DFT results

Crystal; Symmetry; System; experiment; Theory; Electronic heat capacity coefficient γ [mJ/(mol K²)]
ordered Sr0.75Ca0.25RuP; No. 107; -; -; PBEsol+DMFT; 4.647
FeMn3C4; No. 25; -; -; PBEsol+DMFT; 89.44
Ag3Pd5; No. 65; -; -; PBEsol+DMFT; 10.400
TaFeGe; P-62m; -; -; PBEsol+DMFT; 13.482
Ni2Sc2Si; No. 71; -2.25% biaxial strain in the (001) plane; -; PBEsol+DMFT; 11.850
L10 NiPt; P4/mmm; -; Pt0.5Ni0.5 (alloy, disordered fcc, Fm-3m): Sommerfeld coefficient 12.81 mJ/(mol K²) (polycrystal, disordered, low-temperature specific heat); PBEsol+DMFT; 13.638
Mn4Al3; -; (001) film, about 10 Å thick ({100} on the underlying cubic axes); -; PBEsol+DMFT; 30.639
Ru4Zr3Mg; No. 12; -; -; PBEsol+DMFT; 9.640
WVAs2; No. 26; -; -; PBEsol+DMFT; 7.968
ReNb8; No. 139; at 12 GPa; -; PBEsol+DMFT; 24.345
InPd2Zr; No. 225; -; -; PBEsol+DMFT; 6.416
B2 CoSc; -; -; Sommerfeld coefficient 2.96 mJ/(mol K²) (CsCl type); PBEsol+DMFT; 3.598